DFT results

crystal; symmetry; method; result
ScTiRu6B; P4_2/mmc, #131; DFT-r2SCAN; volume of the conventional unit cell (Z = 2) 249.7 Å³
SnGe3; Cm, #8; DFT (LDA); "volume of the unit cell 391.3 Å³; number of atoms in the cell 16"
La2AuCu; Pmn21; DFT-r2SCAN; "cell volume V (8 atoms) 211.1 Å³; volume per atom 26.38 Å³"
Ag2Al3; I4/mmm, #139; DFT-PBEsol; volume of the conventional unit cell (Z = 2) 162.8 Å³
MgB2C2; P-31m, #162; DFT-PBEsol; "unit-cell volume (Z = 3) 141.0 Å³; volume per atom 9.400 Å³"
MgB6 (magnesium hexaboride); Pm-3m, #221; DFT-PBEsol; "volume of the conventional unit cell 68.78 Å³; number of atoms in the cell 7; volume per atom 9.825 Å³"
CoCr3Cl12; P2, #3; r2SCAN+U+rVV10; "volume of the unit cell 348.8 Å³; number of formula units Z 1"
ReO3-type CaHfF6; -; DFT-r2SCAN; "conventional cell volume (Z = 4) 615.0 Å³; volume per atom 19.22 Å³"
Hg5Se3Te2; Imm2, #44; DFT-r2SCAN; "cell volume 636.5 Å³; number of formula units Z 2"
Cd4SSeTe2; I-42m, #121; revPBE0; "unit-cell volume 507.0 Å³; number of atoms in the cell 16"
Sb3Se3O; P6_3/m, #176; MACE-MPA-0 (machine-learned potential); volume of the unit cell (14 atoms) 376.6 Å³
K3ErBi2S6; C2/m, #12; r2SCAN+rVV10; volume of the unit cell (24 atoms) 627.8 Å³
Ga2Si2O7; C2/m, #12; DFT-r2SCAN; unit cell volume (22 atoms) 228.5 Å³
Hf4NiGe4; C2/m, #12; DFT-r2SCAN; "unit-cell volume 308.5 Å³; number of formula units Z 2"
B2AsP; Cm, #8; vdW-DF3-opt1; "conventional cell volume 202.8 Å³; number of formula units Z 4"
SnCoH3; Cmcm, #63; MACE-MPA-0 (machine-learned potential); volume of the conventional unit cell (Z = 4) 237.3 Å³
Sr24Ta8O43; P1, #1; DFT-r2SCAN; "cell volume V (75 atoms) 1195 Å³; volume per atom 15.93 Å³"
Al2CrV2O11; P1; DFT-r2SCAN; unit-cell volume (16 atoms) 224.3 Å³
Cu4Sn2Se3STe2; P1, #1; optPBE-vdW; "unit cell volume 307.8 Å³; number of atoms in the cell 12; volume per atom 25.65 Å³"
K3PoF; Pm-3m, #221; r2SCAN+rVV10; "unit cell volume (Z = 1) 147.3 Å³; volume per atom 29.46 Å³"
Zr2Ru3IrSi2Ge; Amm2, #38; DFT-PBEsol; unit cell volume (Z = 2) 270.2 Å³
LaPtIn; P-62m; r2SCAN+rVV10; conventional cell volume (9 atoms) 212.8 Å³
Hf2Pt2S7Se; Cm, #8; DFT-PBE; cell volume V (24 atoms) 527.0 Å³
TiGeSi; C2/c, #15; DFT-r2SCAN; "unit cell volume 179.2 Å³; number of formula units Z 4"
Sn2BiTaO6; R-3, #148; SevenNet-0 (machine-learned potential); conventional cell volume (hexagonal axes, Z = 3) 459.1 Å³
LaPtGeSi; Cmcm, #63; DFT-r2SCAN; unit cell volume (Z = 4) 325.8 Å³
La4B2N5; C2/m, #12; DFT-r2SCAN; "unit cell volume 329.3 Å³; number of formula units Z 2"
Ca4Zr4Ge7RuO28; P1, #1; DFT-r2SCAN; "volume of the conventional unit cell 594.4 Å³; number of formula units Z 1"
Ru2IrCo; P-6m2, #187; DFT-PBEsol; "conventional cell volume 102.7 Å³; number of atoms in the cell 8; volume per atom 12.84 Å³"
hexagonal lithium phosphide; -; DFT-PBE; unit cell volume (8 atoms) 118.4 Å³
NaCl-type uranium nitride; -; revPBE+D3; "cell volume 111.6 Å³; number of formula units Z 4"
Mg5InSb4; P2/m; DFT-r2SCAN; conventional cell volume (10 atoms) 270.1 Å³